[r2SCAN meta-GGA] Sr7Sn3N2 [Cmmm]: imaginary dielectric function ε2 (interband only) at 3 eV = 11, imaginary dielectric function ε2 (interband only) at 5 eV = 4.9
[r2SCAN meta-GGA] CoBaN3 [C2/m, #12]: unsigned quadrupole coupling constant (QCC) of Co = 90.9 MHz, frequency of the uppermost Co NQR line = 19.1 MHz
[r2SCAN meta-GGA] MoLaO4Br [Pc, #7]: r²SCAN bandgap excluding SOC = 2.35 eV
[r²SCAN+rVV10] Rb3I2Br [Immm, #71]: computed energy gap = 4.39 eV
[r2SCAN meta-GGA] Ga2Ru2Y [I4/mmm, #139]: E_f = -0.48 eV atom⁻¹
[MS-PBEl] Al3Pd2Nb [P4/mmm, #123], (101)-oriented surface, thickness t = 8.5 Å: D(E) averaged from about 0.2 eV below to about 0.2 eV above EF = 0.507 states/eV per atom
[r2SCAN meta-GGA] Ta2HfC3 [Immm, #71]: elastic stiffness C11 = 594 GPa, elastic stiffness C12 = 126 GPa, elastic stiffness C13 = 204 GPa, elastic stiffness C22 = 680 GPa, elastic stiffness C23 = 126 GPa, elastic stiffness C33 = 595 GPa
[r2SCAN meta-GGA] Si [I-43m, #217]: hull distance = 108 meV atom⁻¹, cohesive energy = 4.56 eV atom⁻¹, calculated density = 2.11 g cm⁻³ [experiment: Si (cubic, Fd-3m): density = 2.33 g/cm³ (298 K); Si (phase not stated): cohesive energy = 4.68 eV per atom (sublimation enthalpy)]
[r2SCAN meta-GGA] Ag3VS4 [P-43m] (remark: signs depend on the cell's orientation): nonlinear optical coefficient d14 = 2.26 pm/V
[r2SCAN meta-GGA] Ga4Ir4LaCa [P4/mmm, #123], 193Ir Mössbauer parameters: Ir IS vs. Ir metal = -0.29 mm/s
[r²SCAN shifted to the HSE06 gap] InAgS2 [R3m, #160]: static index of refraction (electronic only) = 2.66, high-frequency dielectric constant ε∞ = 7.05, real part of the complex refractive index at 589 nm = 2.95, double refraction at long wavelengths = 0.106, 589 nm birefringence = 0.196, direct absorption onset at α = 1 μm⁻¹ = 1.82 eV [experiment: InAgS2 (chalcopyrite, I-42d): refractive index = 2.5]
[HSE06+SOC] As2Te2Se [R-3m, #166], conduction electrons: 600 K Seebeck coefficient when doped to 1e+18 carriers per cubic centimeter = -417 μV/K, 600 K Seebeck coefficient when doped to 1e+19 carriers per cubic centimeter = -253 μV/K, 600 K Seebeck coefficient when doped to 1e+20 carriers per cubic centimeter = -149 μV/K, 600 K Seebeck coefficient when doped to 1e+21 carriers per cubic centimeter = -97 μV/K
[r²SCAN+rVV10] In2PbBr8 [C2/c, #15]: mean atomic volume = 34.3 Å³ per atom
[r²SCAN+U] Ni2In-type EuH2: average spin moment per Eu atom including induced moments = 7 μB
[HSE06 hybrid DFT] ZnGaInO4 [P2/m, #10], complex formed by a vacancy on the Zn sublattice and the H interstitial (V_Zn–H_i), chemically ordered alloy (remark: the host may rearrange around v_Zn(0)): binding energy (neutral pair from neutral constituents, positive means attraction) = 3.72 eV
[r2SCAN meta-GGA] Y3CAs [Cmcm, #63]: bare plasma frequency ωpl = 1.72 eV, rms Fermi velocity ⟨v_F²⟩^(1/2) = 2.37 ×10⁵ m/s, product of resistivity and mean free path = 43.9 ×10⁻¹⁶ Ω m², minimum plasma frequency = 0.81 eV, Drude plasma energy (maximum over directions) = 2.50 eV, product of resistivity and electron mean free path along the most favourable axis = 22.0 ×10⁻¹⁶ Ω m²